{"compound": "tetragonal ordered Ge0.5Si0.5O2", "space_group": "I-4, #82", "method": "r²SCAN", "net magnetic moment [μB per atom]": 0.00}
{"compound": "D024 Pd3Ti", "system": "Bi(Ti) (site 2 of 2), 1 in 12", "method": "PET-OMAD-S (machine-learned potential)", "substitution energy [eV]": 1.77}
{"compound": "triclinic Cu5Zr3", "space_group": "P1, #1", "method": "r²SCAN", "remark": "the magnetic order is undecided", "largest atomic moment [μB]": 0.25, "magnetisation [T]": 0.04, "size of the spin polarisation at Fermi level [%]": 3}
{"compound": "rhombohedral Ag3AuBa8", "space_group": "R-3m, #166", "system": "neutral Au(Ag), 24-atom cell, from the pure elements", "method": "r²SCAN+D4+SOC", "remark": "doubtful: it includes the strain energy of another functional's geometry", "formation energy [eV]": -1.29}
{"compound": "orthorhombic AsBePSi", "space_group": "I212121, #24", "system": "at 300 K", "method": "r²SCAN", "lattice thermal conductivity within one 100 nm grain (a) [W/(m K)]": 25, "lattice thermal conductivity within one 100 nm grain (b) [W/(m K)]": 26, "lattice thermal conductivity within one 100 nm grain (c) [W/(m K)]": 17}
{"compound": "tetragonal Ca2F6Mg", "space_group": "P42/mnm, #136", "method": "r²SCAN", "remark": "without LO-TO splitting", "highest zone-center phonon frequency [cm⁻¹]": 520}
{"compound": "hexagonal Au2CaLaSb2", "space_group": "P63/mmc, #194", "method": "r²SCAN+rVV10", "electrons per atom (filled shells, Sb 5s)": 1.7, "band centre from the Fermi level (filled shells, Sb 5s) [eV]": -9.66, "electrons per atom (filled shells, Sb 5p)": 4.1, "band centre from the Fermi level (filled shells, Sb 5p) [eV]": -2.81}
{"compound": "C9H13NO3", "space_group": "P21", "method": "r²SCAN+rVV10 shifted to the HSE06 gap", "refractive index at long wavelengths": 1.70, "electronic permittivity": 2.90, "refractive index at 589 nm": 1.74, "birefringence at long wavelengths": 0.211, "birefringence at 589 nm": 0.244, "Abbe number": 25}